DFT results

r2SCAN+rVV10 run on C8H20AuF6N4P (space group C2/m), at 2 GPa (remark: doubtful: the k-points may have missed a band edge, or a crossing of bands) finished: calculated smallest direct gap = 3.803 eV
HSE06 run on GaSb3Se3Te3 (space group Pm), on the lattice of InSb3Se3Te3 finished: calculated smallest direct gap = 1.032 eV
SOGGA run on MgSiO3 (space group Pbca), +4.5% shear strain between [010] and [001] finished: calculated smallest direct gap = 4.669 eV [lab value: unstrained MgSiO3 (enstatite, Pbca): band gap 8.8 eV (300 K, normal-incidence specular reflectance)]
HSE06 run on Pb3SnSTe3 (space group R3m), +2% uniaxial strain along [0001] finished: calculated smallest direct gap = 0.978 eV, energy relative to the unstrained cell = 1.106 meV/atom, uniaxial stress, positive in tension = 0.515 GPa
evGW0@r2SCAN run on ordered CdIn0.5Al1.5O4 (space group R-3m) finished: calculated smallest direct gap = 4.104 eV
r2SCAN50 run on ScGa2YN4 (space group Pmm2) finished: calculated smallest direct gap = 6.173 eV
HISS run on Cu3N (space group Pm-3m), +0.75% biaxial strain in the (001) plane finished: calculated smallest direct gap = 2.049 eV, energy relative to the unstrained cell = 1.348 meV/atom, mean in-plane stress, positive in tension = 2.048 GPa [lab value: Cu3N (Pm-3m): smallest direct gap 1.77 eV (direct Tauc gap, N-rich film sputtered in N2+Ar at 3.5 Pa, surface oxidised, transmission)]
HSE06 run on SiSe2 (space group P21/c), -2% uniaxial strain along [010] finished: calculated smallest direct gap = 3.237 eV, energy relative to the unstrained cell = 0.589 meV/atom, uniaxial stress, positive in tension = -0.359 GPa
r²SCAN run on Cs2KAsF6 (space group Fm-3m) finished: calculated smallest direct gap = 5.108 eV
HSE06 run on ordered Sc0.75In0.25N (space group I4/mmm), +1% uniaxial strain along [001] finished: calculated smallest direct gap = 1.812 eV
HSE06 run on Li2InBiBr6 (space group R-3) finished: calculated smallest direct gap = 2.890 eV
BEEF-vdW run on Hf4SnS6Se4 (space group P3m1) finished: calculated smallest direct gap = 1.321 eV